According to r2SCAN, monoclinic Sr2Ni2Ge2N in C2/m has an elastic constant (C11) of 81.5 GPa, an elastic constant (C12) of 49.1 GPa, an elastic constant (C13) of 37.4 GPa, an elastic constant (C22) of 133 GPa, an elastic constant (C23) of 58.9 GPa and an elastic constant (C33) of 92.1 GPa.
According to r2SCAN, monoclinic Na2BeF4 in P2_1/c has an elastic constant (C46) of -2.1 GPa.
At the r²SCAN+rVV10 level, orthorhombic FeNb4Te4 in Pbam shows an elastic constant (C44) of 14.4 GPa, an elastic constant (C55) of 12.5 GPa and an elastic constant (C66) of 12.1 GPa.
At the r2SCAN level, monoclinic Y2Ru2Sn2C in C2/m shows an elastic constant (C11) of 181 GPa, an elastic constant (C12) of 68.3 GPa, an elastic constant (C13) of 57.2 GPa, an elastic constant (C22) of 167 GPa, an elastic constant (C23) of 99.1 GPa and an elastic constant (C33) of 146 GPa.